Computed values

Within r²SCAN with HSE06 band edges, a magnesium vacancy (VMg) in SrMg2N2 (space group P-3m1) (in the growth environment that most promotes this defect) is found to have a formation energy ΔE_f with the Fermi level at the center of the bandgap of 2.04 eV.
Within evGW0, C18H5 (space group P2/m) is found to have a calculated VBM–CBM gap of 1.28 eV.
Within r²SCAN+rVV10, GeAs4Se8 (space group F-43m) is found to have an incompressibility of 40 GPa.
C6H8I4Hg2N2 (space group P-1) was studied in r²SCAN+D3(BJ), where its incompressibility equals 9 GPa.
Within r2SCAN, Ti2CuZn (space group P4/mmm) is found to have a CIE 1976 lightness of 75, a CIELAB a* of -3, a color parameter b* of -1 and a C* of 3.
Within HSE06 + spin-orbit coupling, holes in ZnAu2O4 (space group I41/a) is found to have a highest power factor normalised by the relaxation time at 300 K of 60 ×10¹⁰ W/(m K² s), a highest power factor normalised by the relaxation time at 600 K of 100 ×10¹⁰ W/(m K² s) and a highest power factor normalised by the relaxation time at 900 K of 120 ×10¹⁰ W/(m K² s).
Within HSE06, a fluorine vacancy (VF) in Ba2ScO3F (space group I4mm) is found to have a (0/+) CTL above the VBM of 3.16 eV, a (0/+) CTL below the CBM of 1.87 eV, a (-/0) CTL above the VBM of 4.42 eV and a (-/0) CTL below the CBM of 0.62 eV.
SnGe2Se3 (space group P3m1) was studied in r²SCAN+rVV10 shifted to the HSE06 gap, where its real part of the refractive index at 589 nm with the electric field perpendicular to c equals 5.85 and its n_c(589 nm) equals 5.46.
Within PBEsol, Ga3AlN3P (space group R3m) is found to have a ΔH_f of -0.53 eV/atom.
Ca2MnRh3 (space group R-3m) was studied in r2SCAN, where its net spin moment equals 0.00 μB per atom.
amorphous GeSe (atomic ratio Ge:Se = 50:50) was studied in r²SCAN+rVV10 (remark: a learned potential made the glass), where its electronic contribution to the dielectric constant equals 12.0 and its total static dielectric constant equals 21.4.
Ru(0001) on TeO2(100) (paratellurite structure) was studied in r²SCAN+rVV10 (remark: this method failed its lab check), where its work of separation equals 1.17 J/m², its work of adhesion (capped at twice the metal surface energy) equals 1.17 J/m² and its angle of contact equals 130 °.
Bismuth on the barium site (BiBa) (8-fold site) in β-Ba2TiO4 (substitution level 1/8) was studied in HSE06, where its lattice parameter a equals 6.258 Å, its length of lattice vector b equals 7.697 Å, its cell parameter along the c axis equals 12.26 Å, its average distance from the dopant site to its 8 nearest neighbors equals 2.891 Å and its change in average atomic volume equals 0.944 %.
Ni5AlAs2 (space group Immm) was studied in r2SCAN, where its interband contribution to ε_2 at 0.5 eV equals 64, its interband contribution to ε_2 at 0.75 eV equals 58, its interband contribution to ε_2 at 1 eV equals 36, its interband contribution to ε_2 at 1.25 eV equals 30, its interband contribution to ε_2 at 1.5 eV equals 23 and its interband contribution to ε_2 at 2 eV equals 15.
Within HSE06, TiSi4C5 (space group Imm2) is found to have a calculated VBM–CBM gap of 2.07 eV.
Within r²SCAN+D4, the (11-20) surface of MgAgCl3 (space group R-3) (9.7 Å film) is found to have a calculated direct band gap of 3.418 eV.
Ta6NiSn2 (space group P-62m) was studied in r2SCAN, where its DOS at E_F equals 0.51 per eV per atom.
Y3Au4Al7 (space group C2/m) was studied in r2SCAN (remark: metallic, and in good metals electrons carry most of the heat), where its Pugh ratio (K/G) equals 1.74, its longitudinal acoustic velocity equals 4.95 km s⁻¹, its v_t equals 2.82 km s⁻¹, its Debye sound velocity v_D equals 3.14 km s⁻¹, its Debye characteristic temperature equals 350 K and its κ_L,min equals 0.83 W/m·K.
Within r2SCAN, a neutral tin vacancy (VSn) (site 2 of 2) in Au4Hf2ZrSn4 (space group I-42m) (33 atoms per supercell) is found to have a mean outward NN displacement Δr around the defect of -0.110 Å and a max. displacement of host atoms of 0.220 Å.
Interstitial H in orthorhombic GeS2 (space group Fdd2) was studied in HSE06, where its (-/+) CTL above the VBM equals 2.26 eV and its (-/+) CTL below the CBM equals 1.26 eV.
Within r2SCAN, AgGaO2 (space group I-42d) is found to have an Ag-projected mean phonon frequency of 71 cm-1, a Ga-projected mean phonon frequency of 244 cm-1 and an O-projected mean phonon frequency of 441 cm-1.
Experimentally, SiI4 (Pa-3) has a = 11.99 Å (cubic, X-ray diffraction). SiI4 (space group Pa-3) was studied in BLYP (remark: it relaxed far from the starting structure), where its lattice parameter a equals 22.099 Å.
Within GW (G0W0@r²SCAN), Ga2Al4O8(O2) (space group Pnnm) is found to have a calculated minimum vertical gap between the valence and conduction bands of 6.99 eV, a renormalisation factor Z at the valence-band maximum of 0.79, a renormalisation factor Z at the conduction-band minimum of 0.85, a calculated band gap including spin-orbit coupling of 6.98 eV and a calculated SOC-corrected minimum direct gap of 6.99 eV.
Within r²SCAN+rVV10 with HSE06 band edges, cubic Ag(100)/tetragonal Cu2CdSnTe4(001) (remark: this method failed a lab check: a barrier's change between two metals on one substrate) is found to have a Schottky barrier Φ_n of 0.389 eV and a Schottky barrier Φ_p of 0.123 eV.